Simulation summary

DFT (r2SCAN) gives FeTe2O5Br (space group P21/c) (remark: in its own antiferromagnetic order) a magnetic moment of 0.00 μB/formula unit. r²SCAN+rVV10 gives tantalum palladium selenide (TaPd2Se4) (space group Pmc21) a magnetic moment per formula unit of 0.00 μB. DFT (r2SCAN) predicts that La6Zn2N (space group P21/c) has a net magnetic moment of 1.01 μB/formula unit. DFT (r2SCAN) gives sodium copper nickel oxide (NaCuNi2O6) (space group C2/m) a net moment of 0.00 μB/formula unit. DFT (r2SCAN) gives cadmium iron telluride (Cd4Fe6Te13) (space group I-43m) a total magnetic moment of 0.00 μB/formula unit. DFT (r2SCAN) predicts that intermetallic WMo2Cr (space group F-43m) (remark: doubtful) has a total spin moment of 0.44 μB per formula unit. r²SCAN+rVV10 predicts that lithium terbium sulfide (LiTbS2) (space group R-3m) (remark: 4f moments left out) has a total magnetization of 0.00 μB per formula unit. WC gives CoWN2 (space group P63mc) (remark: not the ground state) a total spin moment of 2.46 μB per formula unit. DFT (r2SCAN) predicts that Sc7As3Se (space group P4/nmm) (remark: the magnetic order is undecided) has a total magnetic moment per formula unit of 1.07 μB. r²SCAN-L predicts that intermetallic TaCoPtAl (space group F-43m) (remark: another spin order may be lower) has a total magnetic moment per formula unit of 1.51 μB. HSE06+D3 gives TlTeSe2 (space group P-1) a total spin moment per formula unit of 0.00 μB. r²SCAN+U+rVV10 predicts that bismuth nickel oxide (Bi3NiO6) (space group P21/c) has a magnetic moment per formula unit of 1.0 μB. DFT (r2SCAN) predicts that magnesium hafnium oxide (MgHf2O5) (space group Cmcm) has a magnetic moment per formula unit of 0.00 μB. r²SCAN+rVV10 predicts that HfOS (space group R-3m) has a total magnetic moment of 0.00 μB per formula unit. AM05 predicts that Ni7Sb (space group P-6m2) (remark: another spin order may be lower) has a total magnetic moment of 1.87 μB per formula unit. DFT-PBEsol gives BiSbO3 (space group P21/c) a net moment per formula unit of 0.00 μB. DFT (r2SCAN) predicts that sodium lead iridium oxide (NaPb2IrO6) (space group R3) has a total magnetic moment per formula unit of 0.00 μB. hybrid DFT (HSE06) gives intermetallic Pt3CuNi4 (space group Pmm2) (remark: another spin order may be lower) a net magnetic moment of 4.91 μB/formula unit. revTPSS predicts that CoNi5Al (space group I4mm) (remark: another spin order may be lower) has a net magnetic moment of 3.99 μB/formula unit. DFT (r2SCAN) gives ruthenium osmium boride (RuOsB2) (space group P-6m2) a net moment of 0.00 μB/formula unit. r²SCAN+rVV10 gives NaBaBi (space group P-62m) a total magnetization of 0.00 μB per formula unit. BEEF-vdW gives CoCu7 (space group Fmmm) a magnetic moment of 0.00 μB/formula unit. DFT (r2SCAN) gives thorium nitride (Th3N4) (space group I-43d) a net magnetic moment of 0.00 μB/formula unit. DFT (r2SCAN) predicts that gadolinium cobalt germanide (GdCo2Ge2) (space group I4/mmm) has a total magnetic moment of 0.00 μB/formula unit. DFT-PBE gives lithium iron sulfide (LiFeS2) (space group P-3m1) (remark: another spin order may be lower) a magnetic moment per formula unit of 1.00 μB. r²SCAN+U predicts that BaCuF4 (space group I4/mcm) has a magnetic moment of 0.00 μB/formula unit. DFT (r2SCAN) gives samarium titanium oxide (Sm4Ti3O12) (space group R-3) (remark: 4f moments left out) a magnetic moment per formula unit of 0.00 μB. DFT (r2SCAN) gives intermetallic NaAuSn (space group Pnma) a net moment of 0.00 μB/formula unit. DFT (r2SCAN) predicts that magnesium nickel oxide (MgNiO2) (space group R-3m) (remark: other calculations of this phase find no net moment) has a total magnetic moment of 2.0 μB per formula unit. DFT (r2SCAN) predicts that BiReO4(TeO3) (space group Pmn21) has a total magnetic moment per formula unit of 0.00 μB. DFT (r2SCAN) predicts that plutonium ruthenium silicide (PuRuSi) (space group Pnma) has a total magnetic moment of 0.00 μB per formula unit. DFT (r2SCAN) gives cesium rubidium calcium fluoride (Cs2RbCaF6) (space group Fm-3m) a magnetic moment of 1.0 μB/formula unit.